| Crystal | Symmetry | Method | Bulk modulus K [GPa] |
|---|---|---|---|
| Al8Ag3Ca3 | #71 | r²SCAN | 68 |